DFT-r2SCAN gives CaGdCuSeS2 in Cmcm a principal component of the electric field gradient at the selenium site of -7.65 ×10²¹ V/m², an asymmetry parameter of the electric field gradient at Se of 0.41, a principal component of the electric field gradient at the sulfur site of 4.11 ×10²¹ V/m², an asymmetry parameter of the electric field gradient at S of 0.10, a magnitude of CQ(S) of 6.90 MHz and a S NQR frequency ν_NQR (highest line) of 3.46 MHz.

DFT-r2SCAN gives YNiIn4 in Cmcm a principal component of the electric field gradient at the yttrium site of 4.90 ×10²¹ V/m², an asymmetry parameter of the electric field gradient at Y of 0.33, a principal component of the electric field gradient at the nickel site of -1.26 ×10²¹ V/m², an asymmetry parameter of the electric field gradient at Ni of 0.77, a magnitude of CQ(Ni) of 4.94 MHz and a Ni NQR frequency ν_NQR (highest line) of 2.70 MHz.

r2SCAN+rVV10 gives Y6Te2S in C2/m a principal component of the electric field gradient at the tellurium site of -9.40 ×10²¹ V/m², an asymmetry parameter of the electric field gradient at Te of 0.25, a principal component of the electric field gradient at the sulfur site of -1.26 ×10²¹ V/m², an asymmetry parameter of the electric field gradient at S of 0.78, a magnitude of CQ(S) of 2.11 MHz and a S NQR frequency ν_NQR (highest line) of 1.16 MHz.

DFT-r2SCAN gives Ca2La3Pd4 in P21/c a principal component of the electric field gradient at the calcium site of 1.16 ×10²¹ V/m², an asymmetry parameter of the electric field gradient at Ca of 0.69, a magnitude of CQ(Ca) of 1.15 MHz and a Ca NQR frequency ν_NQR (highest line) of 0.233 MHz.

DFT-r2SCAN gives Sr3ErRhO6 in R-3c a principal component of the electric field gradient at the oxygen site of 7.95 ×10²¹ V/m², an asymmetry parameter of the electric field gradient at O of 0.15, a magnitude of CQ(O) of 4.92 MHz and an O NQR frequency ν_NQR (highest line) of 1.47 MHz.

DFT-r2SCAN gives V4Mn2Ga3C3 in C2/c a principal component of the electric field gradient at the manganese site of 1.23 ×10²¹ V/m², an asymmetry parameter of the electric field gradient at Mn of 0.57, a magnitude of CQ(Mn) of 9.83 MHz and a Mn NQR frequency ν_NQR (highest line) of 2.79 MHz.

DFT-r2SCAN predicts that LaMnPt2 in R-3m has a principal component of the electric field gradient at the lanthanum site of -8.63 ×10²¹ V/m², an asymmetry parameter of the electric field gradient at La of 0.04, a magnitude of CQ(La) of 43.0 MHz, a La NQR frequency ν_NQR (highest line) of 9.21 MHz, a principal component of the electric field gradient at the manganese site of 6.82 ×10²¹ V/m² and an asymmetry parameter of the electric field gradient at Mn of 0.09.

r2SCAN+rVV10 gives HgAlTeI in P3m1 a principal component of the electric field gradient at the iodine site of 57.4 ×10²¹ V/m², an asymmetry parameter of the electric field gradient at I of 0.00, a magnitude of CQ(I) of 954 MHz and an I NQR frequency ν_NQR (highest line) of 286 MHz.

DFT-r2SCAN gives Sr5CaAg6 in Immm a principal component of the electric field gradient at the calcium site of 0.33 ×10²¹ V/m², an asymmetry parameter of the electric field gradient at Ca of 0.14, a magnitude of CQ(Ca) of 0.322 MHz and a Ca NQR frequency ν_NQR (highest line) of 0.069 MHz.

r2SCAN+rVV10 gives C15H8O7S in P-1 a principal component of the electric field gradient at the sulfur site of -8.19 ×10²¹ V/m², an asymmetry parameter of the electric field gradient at S of 0.66, a magnitude of CQ(S) of 13.7 MHz and a S NQR frequency ν_NQR (highest line) of 7.34 MHz.

DFT-r2SCAN predicts that LiBa5Nb4O15 in R-3m has a principal component of the electric field gradient at the lithium site of -0.03 ×10²¹ V/m².

r2SCAN+rVV10 gives RbSn4S8 in C2/m a principal component of the electric field gradient at the rubidium site of -3.23 ×10²¹ V/m², an asymmetry parameter of the electric field gradient at Rb of 0.05, a magnitude of CQ(Rb) of 10.4 MHz and a Rb NQR frequency ν_NQR (highest line) of 5.22 MHz.

DFT-r2SCAN predicts that BaCe2ZnN4 in Cmcm has a principal component of the electric field gradient at the barium site of 8.18 ×10²¹ V/m², an asymmetry parameter of the electric field gradient at Ba of 0.73, a magnitude of CQ(Ba) of 46.7 MHz, a Ba NQR frequency ν_NQR (highest line) of 25.4 MHz, a principal component of the electric field gradient at the cerium site of 9.91 ×10²¹ V/m² and an asymmetry parameter of the electric field gradient at Ce of 0.05.

DFT-r2SCAN predicts that CoRuRh2 in Pmmm has a principal component of the electric field gradient at the cobalt site of -2.22 ×10²¹ V/m², an asymmetry parameter of the electric field gradient at Co of 0.75, a magnitude of CQ(Co) of 22.5 MHz, a Co NQR frequency ν_NQR (highest line) of 4.54 MHz, a principal component of the electric field gradient at the ruthenium site of 1.29 ×10²¹ V/m² and an asymmetry parameter of the electric field gradient at Ru of 0.32.

r2SCAN+U+rVV10 gives RbK2MnBr6 in P21/c a principal component of the electric field gradient at the rubidium site of 3.07 ×10²¹ V/m², an asymmetry parameter of the electric field gradient at Rb of 0.74, a magnitude of CQ(Rb) of 9.93 MHz, a Rb NQR frequency ν_NQR (highest line) of 5.39 MHz, a principal component of the electric field gradient at the potassium site of 1.00 ×10²¹ V/m² and an asymmetry parameter of the electric field gradient at K of 0.88.

r2SCAN+U gives Ba2ScWO6 in C2/m a principal component of the electric field gradient at the scandium site of 0.83 ×10²¹ V/m², an asymmetry parameter of the electric field gradient at Sc of 0.37, a magnitude of CQ(Sc) of 4.43 MHz and a Sc NQR frequency ν_NQR (highest line) of 0.936 MHz.

DFT-r2SCAN gives TaWPd6 in Pmm2 a principal component of the electric field gradient at the tantalum site of 12.4 ×10²¹ V/m², an asymmetry parameter of the electric field gradient at Ta of 0.15, a magnitude of CQ(Ta) of 948 MHz, a Ta NQR frequency ν_NQR (highest line) of 203 MHz, a principal component of the electric field gradient at the tungsten site of 8.97 ×10²¹ V/m² and an asymmetry parameter of the electric field gradient at W of 0.53.

r2SCAN+rVV10 gives BiSnSe3 in P21/m a principal component of the electric field gradient at the bismuth site of 4.86 ×10²¹ V/m², an asymmetry parameter of the electric field gradient at Bi of 0.32, a magnitude of CQ(Bi) of 49.6 MHz, a Bi NQR frequency ν_NQR (highest line) of 8.19 MHz, a principal component of the electric field gradient at the tin site of 1.25 ×10²¹ V/m² and an asymmetry parameter of the electric field gradient at Sn of 0.94.

DFT-r2SCAN gives K2CeO3 in C2/m a principal component of the electric field gradient at the cerium site of 10.7 ×10²¹ V/m² and an asymmetry parameter of the electric field gradient at Ce of 0.12.

r2SCAN+rVV10 predicts that K2CaPbSb2 in Ibam has a principal component of the electric field gradient at the potassium site of -0.46 ×10²¹ V/m², an asymmetry parameter of the electric field gradient at K of 0.36, a magnitude of CQ(K) of 0.665 MHz, a K NQR frequency ν_NQR (highest line) of 0.340 MHz, a principal component of the electric field gradient at the calcium site of -0.97 ×10²¹ V/m² and an asymmetry parameter of the electric field gradient at Ca of 0.05.

r2SCAN+U+rVV10 predicts that Cu3(SeO3)2Br2 in C2/m has a principal component of the electric field gradient at the selenium site of -35.1 ×10²¹ V/m², an asymmetry parameter of the electric field gradient at Se of 0.15, a principal component of the electric field gradient at the bromine site of 26.1 ×10²¹ V/m², an asymmetry parameter of the electric field gradient at Br of 0.28, a magnitude of CQ(Br) of 195 MHz and a Br NQR frequency ν_NQR (highest line) of 98.7 MHz.

DFT-r2SCAN predicts that ScNi2Zn4 in I4/mmm has a principal component of the electric field gradient at the scandium site of 1.18 ×10²¹ V/m², an asymmetry parameter of the electric field gradient at Sc of 0.00, a magnitude of CQ(Sc) of 6.29 MHz, a Sc NQR frequency ν_NQR (highest line) of 1.35 MHz, a principal component of the electric field gradient at the nickel site of -3.74 ×10²¹ V/m² and an asymmetry parameter of the electric field gradient at Ni of 0.00.

DFT-r2SCAN predicts that SrPd2AsP in I4mm has a principal component of the electric field gradient at the strontium site of -0.93 ×10²¹ V/m², an asymmetry parameter of the electric field gradient at Sr of 0.00, a magnitude of CQ(Sr) of 6.88 MHz, a Sr NQR frequency ν_NQR (highest line) of 1.15 MHz, a principal component of the electric field gradient at the arsenic site of 15.1 ×10²¹ V/m² and an asymmetry parameter of the electric field gradient at As of 0.00.

r2SCAN+U gives Sr2YMoO6 in C2/m a principal component of the electric field gradient at the strontium site of -3.45 ×10²¹ V/m², an asymmetry parameter of the electric field gradient at Sr of 0.08, a magnitude of CQ(Sr) of 25.4 MHz, a Sr NQR frequency ν_NQR (highest line) of 4.24 MHz, a principal component of the electric field gradient at the yttrium site of 4.26 ×10²¹ V/m² and an asymmetry parameter of the electric field gradient at Y of 0.90.